Formula; Symmetry; System; Method; Result
Al2BiS4; P4/nnc; H interstitial; r2SCAN with HSE06 band edges; "zero-phonon line (ZPL) for hole capture at q = -1 2.10 eV; structural relaxation energy after a defect of charge -1 captures a hole 1.67 eV"
cubic La2O3; Ia-3; N on O's site; DFT-HSE06; "ZPL (e⁻ capture at q = 0) 2.73 eV; dFC (electron capture, initial charge state 0) 0.96 eV; ⟨ħω⟩ (e⁻ capture, initial q = 0) 45 meV; lower bound on the electron–phonon coupling strength (Huang–Rhys S) for electron capture at defect charge 0 21.6; classical NMP barrier (e⁻ capture, initial charge state 0) 0.82 eV; Eem (radiative e⁻ capture, initial charge 0) 1.77 eV"